{"formula": "Ge4SeS3", "sg": "P-1", "xc": "r²SCAN", "r2SCAN electronic dielectric constant": 11.21}
{"formula": "BaSiAt", "sg": "No. 82", "xc": "r²SCAN", "r2SCAN electronic dielectric constant": 5.03}
{"formula": "Zn4OSe3", "sg": "No. 215", "xc": "r²SCAN", "r2SCAN electronic dielectric constant": 6.62}
{"formula": "TiSn6O8", "sg": "No. 82", "xc": "r²SCAN", "r2SCAN electronic dielectric constant": 5.40}
{"formula": "Ga2O3", "sg": "No. 12", "experimental value": "Ga2O3 (β, C2/m): electronic permittivity 3.57", "xc": "r²SCAN", "r2SCAN electronic dielectric constant": 3.18}
{"formula": "Zn2Si2AsP3", "sg": "No. 5", "xc": "r²SCAN", "r2SCAN electronic dielectric constant": 9.84}
{"formula": "In3GaO6", "sg": "No. 206", "xc": "r²SCAN", "r2SCAN electronic dielectric constant": 4.28}